First-principles data

Calculations on Cs4FeS5 (P-1) (transition: Néel) with r2SCAN linear response yield a linear-response Curie–Weiss temperature ΘCW of -2317 K, a linear-response magnon bandwidth W of 231 meV and a magnon velocity from linear response of 95.4 km s⁻¹. Calculations on MnSI (Pmmn, #59) (transition: Curie) with PBE linear response yield a linear-response Curie–Weiss temperature ΘCW of 182 K.